crystal & symmetry & functional & remark & result \\
\hline
α-AlH$_3$ & - & r²SCAN & - & conventional cell volume (hexagonal axes, 24 atoms) 199.2 Å³ \\
Ga$_3$Ag & P4/mmm & r²SCAN+rVV10 & - & cell volume (Z = 1) 68.08 Å³ \\
ZnPbAsSb & Cc & SG4 & - & unit cell volume (Z = 4) 465.3 Å³; volume per atom 29.08 Å³ \\
monoclinic MnCuO$_2$ & - & r²SCANh & - & unit-cell volume (8 atoms) 91.44 Å³; volume per atom 11.43 Å³ \\
SnIrCe & P-62m & r²SCAN & - & unit cell volume (9 atoms) 196.9 Å³; volume per atom 21.88 Å³ \\
Hf$_3$Ba$_3$Sb$_5$P & Cm & HSE06 & - & unit-cell volume (24 atoms) 740.0 Å³ \\
Co$_3$AlRu$_3$ & R3m & SevenNet-0 (machine-learned potential) & not the ground state & volume of the conventional unit cell (hexagonal axes) 265.2 Å³; number of formula units Z 3 \\
IrZnLi$_4$O$_6$ & C2 & r²SCAN & - & volume of the unit cell (Z = 2) 217.0 Å³ \\